First-principles data

According to r2SCAN, Ca$_2$Pd$_2$Cd [Immm, No. 71] has a reflectance dip wavelength of 620 nm and a minimum reflectance of the dip of 51 %.
At the PET-MAD-S 1.6 (machine-learned potential) level, CdHf$_2$Mo [P4/mmm, No. 123] shows a lowest zone-center optical phonon frequency (negative if imaginary) of 87.30 cm⁻¹.
According to r2SCAN+rVV10, Sc$_4$GeS$_2$ [R$\bar{3}$m, No. 166] has a hyperbolic window width ΔE of 0.00 eV, a metric chroma (C*) of 7, a L* of 73, an a* value of 2, a CIELAB b* of 7 and a plasma energy (minimum over polarisation directions) of 1.70 eV.
At the r2SCAN+rVV10 level, C5H3NOS [P21/c] shows an incompressibility of 13 GPa.
According to r2SCAN+rVV10, LaCuPBr [R$\bar{3}$m, No. 166] has a convex hull distance ΔE$_{hull}$ of 38 meV/atom, a cohesive energy per atom of 4.73 eV per atom and a volumetric mass density of 5.38 g/cc.
At the HSE06 + SOC level, holes in In2HfS3 [P21/m] shows a thermoelectric power at 600 K and a carrier density of 1e+18 cm⁻³ of -14 uV/K, a thermoelectric power at 600 K and a carrier density of 1e+19 cm⁻³ of 52 uV/K and a thermoelectric power at 600 K and a carrier density of 1e+20 cm⁻³ of 126 uV/K.
According to r2SCAN, AgZn3Al2 [Pmc21] has an imaginary part of the dielectric constant due to interband transitions at 3 eV of 9.8 and an imaginary part of the dielectric constant due to interband transitions at 5 eV of 1.8.
According to r2SCAN+U, NaCoF$_4$ [P2$_1$/c, No. 14] has a mean Co spin moment together with the spin it induces in its surroundings of 4 μB.